Calculated properties

## YbP2N4 (Cc)
r2SCAN shifted to the HSE06 gap + spin-orbit coupling results
computed onset above band gap: 0.07 eV
onset of direct absorption at 10 per μm: 2.76 eV
direct absorption at 589 nm: 0.00 per μm
efficiency of an ideal solar cell 0.5 μm thick by direct absorption: 11.1 %

## KAgHgSe₂ (C2/m, No. 12)
r2SCAN+rVV10 shifted to the HSE06 gap results
computed onset above band gap: 0.01 eV
onset of direct absorption at 10 per μm: 2.75 eV
direct absorption at 589 nm: 5.9 per μm
efficiency of an ideal solar cell 0.5 μm thick by direct absorption: 29.5 %

## Al₆C₃N₂ (R3̄m, No. 166), Br replacing N (Br_N), 1 in 8
DFT-r2SCAN results
substitution energy: 5.7 eV

## Mn4Zn9 (I-43m)
DFT-r2SCAN results
log moment slope with log volume: 0.69
hydrostatic bulk modulus: 85.9 GPa

## Cr₂Se₉ (C2/c, No. 15)
DFT-HSE06 results
computed least direct gap: 1.17 eV

## Ca₂GaGe (Amm2, No. 38)
DFT-r2SCAN results
field gradient Vzz (Ga): -3.00 ×10²¹ V/m²
field gradient's asymmetry (Ga): 0.06
quadrupole coupling size (Ga): 12.4 MHz
highest NQR line (Ga): 6.20 MHz
field gradient Vzz (Ge): -3.87 ×10²¹ V/m²
field gradient's asymmetry (Ge): 0.93

## melt-quenched amorphous (HfO₂)₀.₈₁₇(La₂O₃)₀.₁₃(Sc₂O₃)₀.₀₅₃
r2SCAN+rVV10 results
remark: a learned potential made the glass
density: 8.361 g/cm³
Young's modulus: 123.073 GPa
mean coordination of the cations: 6.534
mean bond length: 2.211 Å
formation energy: -3.760 eV/atom

## Mg₄PdAg₂Au (R3̄m, No. 166)
DFT-r2SCAN results
nearest neighbours (Mg–Ag): 2.76 Å
nearest neighbours (Mg–Pd): 2.81 Å
nearest neighbours (Mg–Au): 2.82 Å

## BaAl₄S₇ (Pmn2₁, No. 31), S-on-Al antisite (S_Al), site 4b at 0.25 0.18 0.42
r2SCAN with HSE06 band edges results
remark: further charges may be stable
emission width at 300 K (hole capture at charge -3): 0.44 eV

## NaCuTiSeS₂ (Cmcm, No. 63)
DFT-r2SCAN results
volume: 19 Å³/atom

## LaInS₃ (P2₁/m, No. 11)
DFT-r2SCAN results
electrons per atom (filled shells, S 3p): 4.7
band centre from the valence band top (filled shells, S 3p): -1.99 eV

## RbBa₂RuO₅ (Immm, No. 71)
r2SCAN shifted to the HSE06 gap results
computed onset above band gap: 0.13 eV
onset of direct absorption at 10 per μm: 2.81 eV
direct absorption at 589 nm: 0.00 per μm
efficiency of an ideal solar cell 0.5 μm thick by direct absorption: 7.4 %

## Er₃Au₃Sb₄ (I4̄3d, No. 220), at 300 K
DFT-r2SCAN results
lattice thermal conductivity: 1.2 W/(m K)
isotopically pure lattice thermal conductivity: 1.2 W/(m K)
lattice thermal conductivity in 100 nm grains: 0.79 W/(m K)
lattice thermal diffusivity: 0.69 mm²/s
isochoric heat capacity: 1.70 MJ/(m³ K)
heat capacity weighted anharmonic linewidth percent of frequency: 1.7

## ordered GaAs₀.₈₇₅P₀.₁₂₅ (F4̄3m, No. 216), interstitial P (Pᵢ)
DFT-HSE06 results
transition level above valence band (+1/0): 0.20 eV
transition level below conduction band (+1/0): 1.29 eV
transition level above valence band (0/-1): 0.94 eV
transition level below conduction band (0/-1): 0.55 eV

## LaY2Sc3O9 (Cm)
DFT-PBEsol results
computed band gap: 3.3 eV

## CuAl2-type Cr₂B(110) surface, no spin
DFT-r2SCAN results
surface energy: 4.1 J/m2